At the MACE-MPA-0 (machine-learned potential) level, BaCrMoO$_{6}$ (Cm) (remark: doubtful: it relaxed to a cell whose proportions differ from the given one's by over 8%) shows a unit cell volume (Z = 2) of 358.4 Å³ and a volume per atom of 19.91 Å³.

According to r2SCAN meta-GGA, Hg$_{3}$Ge$_{3}$Si$_{5}$O$_{17}$ (P1) has a conventional cell volume of 457.2 Å³, a number of formula units Z of 1 and a volume per atom of 16.33 Å³.

According to GFN1-xTB (tight binding), InN (indium nitride) (F-43m) has a cell volume of 139.3 Å³, a number of formula units Z of 4 and a volume per atom of 17.41 Å³.

According to MACE-MPA-0 (machine-learned potential), Zr$_{2}$TiVSi$_{4}$ (Pmm2) has a unit cell volume of 130.1 Å³, a number of formula units Z of 1 and a volume per atom of 16.26 Å³.

At the DFT (PBEsol) level, SrLaCo (Cmcm) shows a cell volume (Z = 4) of 366.7 Å³ and a volume per atom of 30.56 Å³.

According to PET-OMat-S+D3(BJ) (machine-learned potential), HfPtSe4 (P2/m) has a unit cell volume (6 atoms) of 135.7 Å³ and a volume per atom of 22.62 Å³.

At the r2SCAN meta-GGA level, Zr2Ni9Ga (P4/mmm) shows a cell volume of 146.6 Å³ and a number of atoms in the cell of 12.

At the DFT (PBEsol) level, CuIn (R-3m) shows a unit cell volume (hexagonal axes, Z = 3) of 104.1 Å³ and a volume per atom of 17.35 Å³.

At the vdW-DF2 level, Sc$_{5}$Sn$_{3}$ (P6$_{3}$/mcm) shows a unit cell volume (16 atoms) of 396.3 Å³.

At the r2SCAN+rVV10 level, CdBeTe$_{2}$ (Pmc2$_{1}$) shows a unit-cell volume of 223.7 Å³ and a number of formula units Z of 2.

At the DFT (PBEsol) level, MgZr$_{2}$P$_{3}$Cl (P4/mmm) shows a volume of the conventional unit cell of 140.0 Å³, a number of atoms in the cell of 7 and a volume per atom of 20.01 Å³.

According to r2SCAN meta-GGA, NiAsF (P2$_{1}$) has a unit cell volume of 86.16 Å³ and a number of atoms in the cell of 6.